La3AgAu [Cmcm]; r²SCAN; bulk modulus −V(∂P/∂V) 45.1 GPa
CdI2-type hafnium diselenide; r²SCAN+rVV10; bulk modulus −V(∂P/∂V) 28.7 GPa